We ran r2SCAN+rVV10 on BaLaNO (R3m, rhombohedral) ((0001)-plane biaxial strain: -1.6%) and found that its calculated band gap is 1.05 eV.
We ran r²SCAN on Ge₄Ni₄Pr₃ (Immm, orthorhombic) and found that its colour CIELAB (L*) is 72, its colour CIELAB (a*) is 5, its colour CIELAB (b*) is 11 and its colour CIELAB (C*) is 12.
We ran PBEsol on MoAu (Pmmn) and found that its resistivity times mean free path, ρλ (in the basal plane) is 8.690 10⁻¹⁶ Ω m² and its resistivity times mean free path, ρλ (along c) is 14.44 10⁻¹⁶ Ω m².
When Al₂Cu₂MgPd₂Ti (P4̄m2, tetragonal) is calculated with r²SCAN, the wavelength (dip in reflectance) is 560 nm and the reflectance (dip in reflectance) is 48 %.
When Al₇NiRh₂Ru₄ (C2/m, monoclinic) (P = 6 GPa) is calculated with r²SCAN, the density of states within about 0.4 eV of the Fermi level is 0.274 states/eV per atom.
We ran r²SCAN on C₄Hf₂TaW (P6₃/mmc, hexagonal) and found that its bulk modulus is 307 GPa.
When Mg₂Sb (P4/nmm, tetragonal) is calculated with r²SCAN, the states at the Fermi level per eV per atom of its element (Sb 5s) is 0.047 and the states at the Fermi level per eV per atom of its element (Sb 5p) is 0.22.
When the (112̄0) surface of C₄MoTi₂V (R3m, rhombohedral) (d_slab = 4.5 Å) is calculated with PBEsol, the density of states within about 0.2 eV of the Fermi level is 0.588 states/eV per atom.